r2SCAN+rVV10 predicts that Sn2SiF8 (C2/m) has an avg. Bader vol. (Sn) of 22.6 Å^3, an avg. Bader vol. (Si) of 2.3 Å^3 and an avg. Bader vol. (F) of 14.7 Å^3.
DFT-r2SCAN predicts that B3 Co7 Sm2 (P6/mmm, #191) has an avg. Bader vol. (Sm) of 15.9 Å^3, an avg. Bader vol. (Co) of 12.0 Å^3 and an avg. Bader vol. (B) of 8.5 Å^3.
DFT-r2SCAN predicts that Ga5 Ir1 U1 (P4/mmm, #123) has an avg. Bader vol. (U) of 20.4 Å^3, an avg. Bader vol. (Ir) of 22.4 Å^3 and an avg. Bader vol. (Ga) of 16.7 Å^3.
DFT-r2SCAN predicts that N1 O2 Ti6 (P-31m, #162) has an avg. Bader vol. (Ti) of 13.0 Å^3, an avg. Bader vol. (O) of 10.0 Å^3 and an avg. Bader vol. (N) of 11.2 Å^3.
DFT-r2SCAN predicts that Al1 Cu5 Ge1 (P4/mmm, #123) has an avg. Bader vol. (Cu) of 13.8 Å^3, an avg. Bader vol. (Al) of 8.0 Å^3 and an avg. Bader vol. (Ge) of 15.7 Å^3.
DFT-r2SCAN predicts that La2 Rh1 Si2 (C2/m, #12) has an avg. Bader vol. (La) of 23.0 Å^3, an avg. Bader vol. (Rh) of 23.9 Å^3 and an avg. Bader vol. (Si) of 23.5 Å^3.
r2SCAN+U+rVV10 predicts that Br6 Ca1 Mn1 Rb2 (R-3, #148) has an avg. Bader vol. (Rb) of 30.0 Å^3, an avg. Bader vol. (Ca) of 13.3 Å^3, an avg. Bader vol. (Mn) of 12.0 Å^3 and an avg. Bader vol. (Br) of 39.6 Å^3.
r2SCAN+rVV10 gives Fr3 Pa1 S4 (Cmmm, #65) an avg. Bader vol. (Fr) of 44.3 Å^3, an avg. Bader vol. (Pa) of 19.8 Å^3 and an avg. Bader vol. (S) of 34.5 Å^3.
DFT-r2SCAN gives In1 N2 Zr4 (Cmcm, #63) an avg. Bader vol. (Zr) of 15.3 Å^3, an avg. Bader vol. (In) of 28.1 Å^3 and an avg. Bader vol. (N) of 13.4 Å^3.
DFT-r2SCAN gives Ba1 Be13 (Fm-3c, #226) an avg. Bader vol. (Ba) of 22.1 Å^3 and an avg. Bader vol. (Be) of 9.8 Å^3.
DFT-r2SCAN predicts that Ca2RhCu3Ge4 (P-4m2) has an avg. Bader vol. (Ca) of 13.5 Å^3, an avg. Bader vol. (Rh) of 20.5 Å^3, an avg. Bader vol. (Cu) of 15.6 Å^3 and an avg. Bader vol. (Ge) of 19.9 Å^3.
DFT-r2SCAN gives In2 Pd1 Yb1 (Cmcm, #63) an avg. Bader vol. (Yb) of 17.7 Å^3, an avg. Bader vol. (Pd) of 23.2 Å^3 and an avg. Bader vol. (In) of 24.1 Å^3.
DFT-r2SCAN predicts that K4(O2)6Cl (Im-3) has an avg. Bader vol. (K) of 20.9 Å^3, an avg. Bader vol. (Cl) of 43.1 Å^3 and an avg. Bader vol. (O) of 13.8 Å^3.
DFT-r2SCAN gives As1 Ir1 Mg1 O6 (P-31c, #163) an avg. Bader vol. (Mg) of 5.0 Å^3, an avg. Bader vol. (Ir) of 11.4 Å^3, an avg. Bader vol. (As) of 6.0 Å^3 and an avg. Bader vol. (O) of 12.1 Å^3.
DFT-r2SCAN gives Hf1 In1 Ni1 Pd1 (F-43m, #216) an avg. Bader vol. (Hf) of 13.6 Å^3, an avg. Bader vol. (Ni) of 15.6 Å^3, an avg. Bader vol. (Pd) of 19.3 Å^3 and an avg. Bader vol. (In) of 17.2 Å^3.
DFT-r2SCAN predicts that K2 Mg1 O6 Pt2 (C2/m, #12) has an avg. Bader vol. (K) of 18.0 Å^3, an avg. Bader vol. (Mg) of 4.7 Å^3, an avg. Bader vol. (Pt) of 13.2 Å^3 and an avg. Bader vol. (O) of 13.5 Å^3.
DFT-r2SCAN gives Ra5Al5Pb (P-6m2) an avg. Bader vol. (Ra) of 37.2 Å^3, an avg. Bader vol. (Al) of 29.7 Å^3 and an avg. Bader vol. (Pb) of 65.5 Å^3.
DFT-r2SCAN gives Pr3 Rh4 Sn13 (Pm-3n, #223) an avg. Bader vol. (Pr) of 21.4 Å^3, an avg. Bader vol. (Rh) of 20.8 Å^3 and an avg. Bader vol. (Sn) of 24.6 Å^3.
r2SCAN+rVV10 gives ordered Cs$_{0.75}$Li$_{0.25}$Br (Pnma, #62) an avg. Bader vol. (Cs) of 39.2 Å^3, an avg. Bader vol. (Li) of 3.7 Å^3 and an avg. Bader vol. (Br) of 44.5 Å^3.
r2SCAN+rVV10 gives La2SnTe4 (C2/m) an avg. Bader vol. (La) of 24.1 Å^3, an avg. Bader vol. (Sn) of 26.0 Å^3 and an avg. Bader vol. (Te) of 48.8 Å^3.
DFT-r2SCAN gives Ag2 In1 Pd1 Sr1 (Imm2, #44) an avg. Bader vol. (Sr) of 19.9 Å^3, an avg. Bader vol. (Pd) of 25.0 Å^3, an avg. Bader vol. (Ag) of 24.0 Å^3 and an avg. Bader vol. (In) of 22.8 Å^3.
r2SCAN+rVV10 gives Bi10 Sr11 (I4/mmm, #139) an avg. Bader vol. (Sr) of 22.1 Å^3 and an avg. Bader vol. (Bi) of 51.2 Å^3.
r2SCAN+rVV10 gives C$_7$H$_{13}$CoN$_{12}$ (P-1, #2) an avg. Bader vol. (Co) of 7.7 Å^3, an avg. Bader vol. (C) of 9.9 Å^3, an avg. Bader vol. (N) of 13.2 Å^3 and an avg. Bader vol. (H) of 5.1 Å^3.
DFT-r2SCAN gives Zr3NbIn2 (Cmmm) an avg. Bader vol. (Zr) of 17.8 Å^3, an avg. Bader vol. (Nb) of 23.6 Å^3 and an avg. Bader vol. (In) of 26.1 Å^3.